First-principles data

vdW-DF3-opt2 run on TiVMo2N2 [Imm2] finished: formation energy per atom = -0.86 eV per atom
DFT (r2SCAN) run on rock-salt ZrC [Fm-3m, no. 225] finished: energy of cohesion = 7.65 eV per atom; vs lab value: cohesive energy = 7.92 eV per atom (cubic, atomization energy from thermochemical data at 298 K)
r2SCAN+rVV10 run on hexagonal K3RaBr4 [P63/mmc, no. 194] finished: energy above the ground-state hull = 33 meV per atom, crystal binding energy relative to isolated atoms = 3.22 eV per atom, density = 3.75 g/cm3, formation enthalpy with spin-orbit coupling = -1.894 eV per atom
DFT (r2SCAN) run on orthorhombic Sc3CoGe2 [Pnma, no. 62] finished: atomic volume = 18.3 Å^3/atom
r2SCAN+U run on tetragonal Ba2SrCu2HgO6 [P4/mmm, no. 123] finished: average QTAIM charge of Ba = 1.55 e, average QTAIM charge of Sr = 1.58 e, average QTAIM charge of Cu = 1.05 e, average QTAIM charge of Hg = 0.67 e, average QTAIM charge of O = -1.24 e
r2SCAN+rVV10 run on rhombohedral LaZnSbS [R-3m, no. 166] finished: rms displacement of La along c at 298 K = 0.104 Å, √⟨u_⊥c²⟩ of La at 298 K = 0.096 Å, rms displacement of Zn along c at 298 K = 0.130 Å, √⟨u_⊥c²⟩ of Zn at 298 K = 0.125 Å, rms displacement of Sb along c at 298 K = 0.098 Å, √⟨u_⊥c²⟩ of Sb at 298 K = 0.104 Å
DFT (r2SCAN) run on rhombohedral Na3HgF6 [R3, no. 146] finished: N_5d(E_F) of Hg in states/(eV·Hg atom) = 2.53, N_2p(E_F) of F in states/(eV·F atom) = 1.01
r2SCAN+rVV10 run on monoclinic TlNdP2S7 [P21/c, no. 14] finished: hole eff. mass (b direction) = 1.1 m_0, hole effective mass m_h* at 10° to the [10−1] axis = 1.4 m_0, hole effective mass m_h* at 13° to the [101] axis = 2.4 m_0
DFT (r2SCAN) run on orthorhombic La4Ni2Ag [Cmcm, no. 63] finished: Ag 4d electron count per atom (filled states) = 9.8, mean energy of the filled silver 4d states measured from the Fermi level = -5.21 eV
DFT (r2SCAN) run on MnP2 [Pnnm] finished: stiffness coefficient c44 = 58.1 GPa, stiffness coefficient c55 = 173 GPa, stiffness coefficient c66 = 141 GPa
DFT (r2SCAN) run on hexagonal LiPd2Ga [P63/mmc, no. 194] finished: bulk elastic modulus = 95 GPa
DFT (r2SCAN) run on orthorhombic Cd2NpMoO8 [Cmmm, no. 65], 237Np Mössbauer parameters finished: neptunium isomer shift referenced to NpAl2 = -54 mm/s
DFT (r2SCAN) run on orthorhombic SrGeOS2 [P212121, no. 19] finished: V_zz at the Sr nucleus = -5.68 ×10²¹ V/m², η_Q(Sr) = 0.83, size of the Sr NMR quadrupolar coupling C_Q = 41.9 MHz, highest ν_NQR(Sr) = 6.58 MHz, V_zz at the Ge nucleus = -7.03 ×10²¹ V/m², η_Q(Ge) = 0.95
DFT (r2SCAN) run on tetragonal Ti2Cu2Ga [P4/mbm, no. 127] finished: stiffness coefficient c11 = 210 GPa, stiffness coefficient c12 = 70.6 GPa, stiffness coefficient c13 = 129 GPa, stiffness coefficient c33 = 160 GPa, stiffness coefficient c44 = 94.1 GPa, stiffness coefficient c66 = 82.8 GPa
DFT (r2SCAN) run on orthorhombic Pt2NiAl [Cmmm, no. 65] finished: Pt 5d electron count per atom (filled states) = 9.0, mean energy of the filled platinum 5d states measured from the Fermi level = -4.08 eV, Ni 3d electron count per atom (filled states) = 8.8, mean energy of the filled nickel 3d states measured from the Fermi level = -1.72 eV, Al 3p electron count per atom (filled states) = 2.3, mean energy of the filled aluminum 3p states measured from the Fermi level = -5.14 eV
r2SCAN, of the electrons alone, at long wavelengths run on La3InTe6 [P21/m] finished: birefringence Δn = 0.356, refractive index n = 3.340